| crystal | space group | case | theory | remark | result |
|---|---|---|---|---|---|
| Al$_{10}$Ni$_9$Na | P3m1, #156 | NM calculation | r2SCAN | - | formation energy per atom -0.55 eV per atom |
| InCu$_2$AgF$_8$ | I$\bar{4}$, #82 | - | r2SCAN+U | - | electric field gradient V$_{zz}$ at Ag 3.54 ×10²¹ V/m²; asymmetry parameter of the electric field gradient at Ag 0.00; electric field gradient V$_{zz}$ at In 1.57 ×10²¹ V/m²; asymmetry parameter of the electric field gradient at In 0.00; magnitude of e²qQ/h at the In site 29.2 MHz; highest ν$_{NQR}$(In) 4.87 MHz |
| Al$_2$Pt$_4$MnV | P4mm, #99 | shear strain of +0.75% between the [100] and [001] directions | PBEsol | - | ⟨d$_{NN}$⟩ 2.673 Å; shortest Mn–X distance (X in the first shell) 2.669 Å; maximum distance from Mn to its first-shell neighbors 2.791 Å |
| zinc-blende GaP | F-43m | O on P's site next to O on P's site | HSE06 | the host may rearrange around O_P–O_P(0) | metastable (+/0) defect level above the top of the valence band 0.36 eV; metastable (+/0) defect level below the bottom of the conduction band 1.88 eV; metastable (0/-) defect level above the top of the valence band 2.22 eV; metastable (0/-) defect level below the bottom of the conduction band 0.02 eV |
| OsRu$_3$Zr$_2$Si$_2$ | R3m, #160 | - | r2SCAN | - | modulus of rigidity (G) 112 GPa; E 292 GPa |
| Mo$_5$W$_7$ | C2/m, #12 | - | r2SCAN | - | unscreened plasma frequency 7.04 eV; Fermi velocity v$_F$ (rms) 8.24 ×10⁵ m/s; resistivity–mean free path product (ρλ) 8.80 ×10⁻¹⁶ Ω m²; minimum unscreened plasma frequency 6.92 eV; plasma frequency along the direction where it is highest 7.11 eV; best-axis ρλ 8.57 ×10⁻¹⁶ Ω m² |
| LuCsP$_2$O$_7$ | P2$_1$/c, #14 | - | r2SCAN | - | effective mass of electrons 0.50 m_e |
| VCu$_2$Ba$_2$F$_{12}$ | P$\bar{1}$, #2 | - | r2SCAN+U | - | atomic volume 13.5 Å^3/atom |
| tetragonal Pb$_2$CsCl$_5$ | I4/mcm, #140 | (101)-oriented surface, terminated by half a layer of Cl over Cl and Pb | r2SCAN+rVV10 | - | tensile surface stress τ averaged over in-plane directions 0.1 N/m |
| PtIr$_9$Rh$_2$ | P4/mmm, #123 | - | r2SCAN | - | shortest Ir–Ir distance 2.70 Å; Rh–Ir nearest-neighbor distance 2.70 Å; Ir–Pt nearest-neighbor distance 2.72 Å |
| Fe4PtNi | P6/mmm | -1% biaxial strain in the (0001) plane | LDA | - | mean density of states in a window of roughly ±0.2 eV centred on E$_F$ 1.315 states/eV per atom; spin polarisation near the Fermi level 32.08 %; maximum local spin moment 1.713 Bohr magnetons |
| PtRb$_2$I$_2$Br$_4$ | I4/mmm, #139 | - | r2SCAN+rVV10 | - | 4p-projected electron count per Rb site in the occupied bands 6.0; VBM-referenced center of mass of the occupied Rb 4p partial DOS -9.82 eV; 5d-projected electron count per Pt site in the occupied bands 8.4; VBM-referenced center of mass of the occupied Pt 5d partial DOS -3.63 eV; 5p-projected electron count per I site in the occupied bands 5.3; VBM-referenced center of mass of the occupied I 5p partial DOS -1.44 eV |
| IrPt4Zn5 | P4/mmm | - | r2SCAN | - | formation energy per atom -0.53 eV per atom |
| ZrCuLiS$_3$ | P2$_1$/m, #11 | - | HSE06 | - | calculated E$_g$ 1.13 eV |
| R-3m SrSn2As2(0001) on R3m MoS2(0001) | - | - | r2SCAN+rVV10 | this method failed a lab check: work of separation | ideal work of separation (W$_{sep}$) 0.291 J m⁻² |
| ordered BaSe$_{0.25}$S$_{0.75}$ | Cmmm, #65 | Pm$_{Ba}$, Wyckoff site 4g, x = 0.24, y = 0, z = 0, growth conditions minimizing the defect's E$_{form}$ | r2SCAN+rVV10 with HSE06 band edges | further charges may be stable | ΔH$_f$ (E$_F$ = E$_{VBM}$ + E$_g$/2) -0.97 eV |
| BaZnSe$_2$O$_6$ | P2$_1$/c, #14 | - | r2SCAN | - | distance to the convex hull 0.0 meV atom⁻¹; cohesive energy 4.19 eV per atom; theoretical density 4.61 g/cc |
| CuSrN | P4$_2$/mmc, #131 | - | r2SCAN | - | theoretical density 5.28 g/cc; decomposition energy ΔE$_d$ (compound minus competing phases) 28 meV atom⁻¹; cohesive energy 4.01 eV per atom; DOS(E$_F$) 0.02 per eV per atom |
| SnNi$_2$Tm$_2$ | P4/mbm, #127 | - | r2SCAN | - | unscreened plasma frequency 4.23 eV; Fermi velocity v$_F$ (rms) 4.88 ×10⁵ m/s; resistivity–mean free path product (ρλ) 14.6 ×10⁻¹⁶ Ω m²; minimum unscreened plasma frequency 3.38 eV; plasma frequency along the direction where it is highest 5.57 eV; best-axis ρλ 9.55 ×10⁻¹⁶ Ω m² |
| ordered Ga$_{0.5}$Al$_{0.5}$Br$_2$ | Pnna, #52 | - | r2SCAN+rVV10 | - | energy separation between the two highest valence bands 0.00 eV |
| P-4m2 Si3Ge(112) [diamond structure (110)] on I-42d ZnGeAs2(110) | - | - | r2SCAN+rVV10 with dielectric-dependent hybrid r2SCAN band edges | not checked against measurements | valence band offset of the film with respect to the substrate -0.04 eV; conduction band offset of the film with respect to the substrate -0.22 eV |
| Co$_3$O$_5$B | Pbam, #55 | - | r2SCAN+U | - | net magnetization 0.33 μB/atom |
| silicon oxide phosphate | R$\bar{3}$, #148 | O$_{i}$, under the most favorable growth conditions for the defect | r2SCAN with HSE06 band edges | further charges may be stable | defect formation energy at the valence band maximum (q = 0) 3.70 eV; defect formation energy at the valence band maximum (q = -1) 6.55 eV; defect formation energy at the valence band maximum (q = -2) 10.86 eV |
| ScEr$_3$K$_4$O$_8$ | R$\bar{3}$m, #166 | N$_{O}$, 18h site at (0.16, 0.84, 0.56) | r2SCAN with HSE06 band edges | further charges may be stable | zero-phonon energy for electron capture at a centre of charge 0 3.14 eV; reorganisation energy λ for electron capture by a centre of charge 0 1.16 eV; mean phonon energy ħω for electron capture at q = 0 48 meV; lower bound on the HR factor for electron capture at charge 0 24.3; PL peak position for radiative electron capture by the 0 charge state 1.98 eV |
| rhombohedral RbHoSe$_2$ (0001)/hexagonal WSe$_2$ (0001) | - | - | r2SCAN+rVV10 | - | ideal work of separation (W$_{sep}$) 0.212 J m⁻²; minimum atom–atom distance between film and substrate 3.46 Å; interface dipole potential -1.78 eV |
| PuNiNa$_2$O$_6$ | P2$_1$/c, #14 | - | r2SCAN+U | - | electric field gradient V$_{zz}$ at Na -0.73 ×10²¹ V/m²; asymmetry parameter of the electric field gradient at Na 0.15; magnitude of e²qQ/h at the Na site 1.84 MHz; highest ν$_{NQR}$(Na) 0.923 MHz; electric field gradient V$_{zz}$ at Ni -1.86 ×10²¹ V/m²; asymmetry parameter of the electric field gradient at Ni 0.43 |
| Ag$_8$Cu | Immm, #71 | - | r2SCAN | - | Im ε$_{inter}$ at ħω = 3 eV 1.6; Im ε$_{inter}$ at ħω = 5 eV 4.0 |
| Fe$_2$Ni$_4$Ca$_2$K$_3$O$_{16}$ | P$\bar{3}$m1, #164 | - | r2SCAN | - | theoretical density 3.69 g/cc; decomposition energy ΔE$_d$ (compound minus competing phases) 57 meV atom⁻¹; cohesive energy 4.54 eV per atom; DOS(E$_F$) 0.22 per eV per atom |
| CuHgSe$_2$O$_6$ | P2$_1$/c, #14 | - | r2SCAN | - | hole effective mass m$_h$* at 2° from [001] 6.9 m_e; b-axis hole effective mass 12 m_e |
| Ag$_3$Pt$_3$Ru$_2$ | Pmm2, #25 | - | HSE12 | - | calculated E$_g$ 0.00 eV |
| Pd$_4$YLaGe$_2$ | P$\bar{6}$m2, #187 | - | r2SCAN | - | modulus of rigidity (G) 35.4 GPa; E 95.3 GPa; Poisson's ratio ν 0.35; theoretical density 8.48 g/cc; bulk modulus of elasticity 98.8 GPa; universal elastic anisotropy index 0.32 |
| KHC$_4$O$_4$Cl$_2$ | P1, #1 | - | r2SCAN | - | electron–LO-phonon coupling constant α$_e$ 8.72; α$_h$ 9.36; average ħω_LO 49 meV |